First-principles data

compound & space group & case & observed & method & remark & result \\
\hline
Ta$_{4}$MoFe & P4/mmm & (001) surface & - & r²SCAN & - & work function 4.3 eV \\
Mn$_{2}$RhIr$_{9}$ & P4/mmm & - & - & r²SCAN & - & nearest neighbours (Ir–Ir) 2.70 Å; nearest neighbours (Mn–Ir) 2.70 Å; nearest neighbours (Rh–Ir) 2.70 Å \\
La$_{3}$NiAlS$_{7}$ & P6$_{3}$ & at 600 K & - & r²SCAN & - & lattice thermal conductivity within one 100 nm grain (a) 0.75 W/(m K); lattice thermal conductivity within one 100 nm grain (b) 0.75 W/(m K); lattice thermal conductivity within one 100 nm grain (c) 1.0 W/(m K) \\
amorphous Co71Ta18Si11 & - & - & - & r²SCAN & a learned potential made the glass & density 10.6 g/cm³ \\
CsCOF$_{3}$ & P2$_{1}$/c & - & - & HSE06 & - & electronic permittivity 1.95; refractive index 1.40; birefringence 0.016; reflectance below the gap 0.027; electronic polarisability 6.26 Å³ per formula unit \\
LiCdCl$_{3}$ & P2$_{1}$/m & - & - & r2SCAN+rVV10 & - & electron effective mass 0.46 electron masses \\
W3Mo2O15 & Pnma & - & - & HSE06 & - & computed least direct gap 2.74 eV; computed band gap with spin-orbit coupling 2.71 eV \\
LuMgSn$_{2}$ & P4/nmm & - & - & PET-OMAD-S (machine-learned potential) & - & bulk modulus 57 GPa \\
diamond cubic Si & Fd-3m & P on Si's site next to interstitial C & - & HSE06 & - & net spin moment (charge +1) 0 μB; net spin moment (charge 0) 1 μB; net spin moment (charge -1) 0 μB \\
WPt$_{2}$ & Immm & at 600 K & - & r²SCAN & - & cubic forces at classical thermal displacements percent of harmonic 20; four phonon percent of heat carrying phonons scattering 25; tunnelling percent of conductivity 2 \\
LaNi$_{2}$Si$_{2}$N & I4/mmm & - & - & r²SCAN & - & shear modulus 67.3 GPa; Young's modulus 177 GPa; Poisson ratio 0.31; density 6.28 g/cm³; hydrostatic bulk modulus 154 GPa; universal anisotropy index 0.25 \\
CoNiPt & Imm2 & - & - & r²SCAN & - & absorption of a small sphere in water (400 to 700 nm) 12 μm²/μm³; absorption of a small sphere in water (700 to 1350 nm) 3.3 μm²/μm³ \\
RbSiHSe$_{3}$ & C2/m & - & - & r2SCAN+rVV10 & - & nearest neighbours (H–Se) 1.78 Å; nearest neighbours (Si–Se) 2.24 Å; nearest neighbours (Rb–Se) 3.67 Å \\
Ca$_{2}$Cr$_{3}$O$_{8}$ & P-1 & - & - & r2SCAN+U & - & energy above hull 63 meV/atom; density 3.97 g/cm³ \\
Y$_{2}$ZrCo$_{9}$ & R-3m & - & - & r²SCAN & - & plasma frequency 3.06 eV; rms Fermi velocity 2.11 ×10⁵ m/s; resistivity times mean free path 14.8 ×10⁻¹⁶ Ω m²; lowest plasma frequency 2.76 eV; highest plasma frequency 3.58 eV; resistivity times mean free path along best axis 12.6 ×10⁻¹⁶ Ω m² \\
SrLaN$_{4}$ & C2 & - & - & r²SCAN & - & computed band gap 0.0 eV \\
Rb$_{2}$Ag$_{2}$TiSe$_{4}$ & C222 & - & - & PET-MAD-S 1.6 (machine-learned potential) & - & shear modulus (Hill average) 11.64 GPa; Young's modulus (Hill average) 29.99 GPa; Poisson's ratio (Hill average) 0.288; longitudinal speed of sound in a polycrystal 2.864 km/s; transverse speed of sound in a polycrystal 1.563 km/s; elastic Debye temperature 168.8 K \\
amorphous Si$_{0.78}$N$_{0.17}$O$_{0.05}$ (2.291 g/cm3) & - & - & - & r2SCAN+rVV10 & a learned potential made the glass & Young's modulus 117.784 GPa; mean bond length 2.176 Å; formation energy -0.262 eV/atom; pressure -3.264 GPa \\
BaTl$_{2}$Sb & P4mm & - & - & r2SCAN+rVV10 & - & formation energy -0.6 eV per atom \\
Ca$_{3}$Ir$_{3}$Ge$_{8}$ & C2/m & - & - & r²SCAN & - & formation energy -0.5 eV per atom \\
ZrRh$_{6}$Ge$_{4}$ & P-6m2 & - & - & r²SCAN & - & interband ε2 (0.5 eV) 44; interband ε2 (0.75 eV) 44; interband ε2 (1 eV) 33; interband ε2 (1.25 eV) 30; interband ε2 (1.5 eV) 24; interband ε2 (2 eV) 22 \\
LiTe$_{2}$F$_{9}$ & P-1 & - & - & r²SCAN & - & field gradient Vzz (Li) 0.07 ×10²¹ V/m²; field gradient's asymmetry (Li) 0.67; quadrupole coupling size (Li) 0.068 MHz; highest NQR line (Li) 0.036 MHz \\
NbFeAl & Imma & - & - & r²SCAN & - & root-mean-square Fermi velocity 1.92 10⁵ m/s; plasma frequency along a 1.84 eV; plasma frequency along b 2.18 eV; plasma frequency along c 2.03 eV \\
NiCr2TiO6 & R3 & - & - & r2SCAN+U & - & magnetisation 0.47 T \\
Ca$_{6}$Bi$_{2}$AsP & P2$_{1}$/c & $\mathrm{v_{As}}$, in the growth that favours it most & - & r2SCAN+rVV10 with HSE06 band edges & - & formation energy with Fermi level at valence band top (charge +3) 0.22 eV; formation energy with Fermi level at valence band top (charge +2) 0.11 eV; formation energy with Fermi level at valence band top (charge +1) 0.79 eV; formation energy with Fermi level at valence band top (charge 0) 2.15 eV \\
BaIr$_{2}$GaGe & I4mm & - & - & r²SCAN & - & shear modulus 54.3 GPa; Young's modulus 132 GPa; Poisson ratio 0.21; density 10.6 g/cm³; hydrostatic bulk modulus 68.9 GPa; universal anisotropy index 0.78 \\
Mg$_{4}$AgAu & C2/m & - & - & r²SCAN & - & interband ε2 (0.5 eV) 67; interband ε2 (0.75 eV) 47; interband ε2 (1 eV) 28; interband ε2 (1.25 eV) 23; interband ε2 (1.5 eV) 29; interband ε2 (2 eV) 21 \\
Bi$_{2}$S$_{2.25}$Se$_{0.75}$ & Pnma & disordered solid solution & - & HSE06 & - & computed band gap 1.9 eV \\
Ba$_{4}$TeSe$_{3}$ & R-3m & - & - & PBEsol & - & lowest optical phonon at the zone centre (negative if imaginary) 47.15 cm⁻¹; mean electronic relative permittivity 5.740; long-wavelength refractive index (mean over directions) 2.396; birefringence (extraordinary less ordinary index) -0.009 \\
Cs$_{4}$Mg$_{2}$CdZn$_{3}$Te$_{8}$ & C2 & - & - & r²SCAN & - & volume 37 Å³ per atom \\
thortveitite-type In$_{2}$Ge$_{2}$O$_{7}$ & - & - & band gap = 4.43 eV & HSE06 & - & computed least direct gap 3.86 eV \\
Bi$_{2}$Sb$_{2}$Te$_{3}$ & R-3m & - & - & rSCAN & doubtful: it includes the strain energy of another functional's geometry & formation energy -0.1 eV per atom \\